Computed values

| compound | space group | method | result |
|---|---|---|---|
| KSr2O6I | R-3 | LDA | cell volume (hexagonal axes, 30 atoms) 449.4 Å³ |
| PbTl5CaH | P4/nmm | r2SCAN | unit cell volume 432.0 Å³; number of formula units Z 2; volume per atom 27.00 Å³ |
| Hf4Se7S | Pm | r²SCAN+D3(BJ) | unit cell volume 302.4 Å³; number of formula units Z 1 |
| CrHgF6 | R-3 | r2SCAN | unit cell volume (hexagonal axes) 318.7 Å³; number of atoms in the cell 24 |
| Sn3TiTeS7 | Pm | r²SCAN+D3(BJ) | unit cell volume 283.0 Å³; number of formula units Z 1 |
| Ga4Pt4YLa | P4mm | PBE | unit-cell volume 193.7 Å³; number of atoms in the cell 10 |
| Th3Si2 | P4/mbm | rev-vdW-DF2 | unit cell volume 253.4 Å³; number of atoms in the cell 10 |
| NbLuO4 | Cmmm | MACE-MPA-0 (machine-learned potential) | unit cell volume 157.2 Å³; number of formula units Z 2 |
| NiMo3B3 | Cmcm | PBE | cell volume 290.4 Å³; number of formula units Z 4 |
| Hg3Zn2C4N4Cl2 | Cm | r2SCAN | conventional cell volume (Z = 2) 796.2 Å³ |
| wurtzite-stannite CdLi2GeS4 | - | HSE06 | volume of the conventional unit cell 341.4 Å³; number of formula units Z 2; volume per atom 21.34 Å³ |
| MnTa5 | C2/m | r2SCAN | conventional cell volume 201.4 Å³; number of atoms in the cell 12; volume per atom 16.78 Å³ |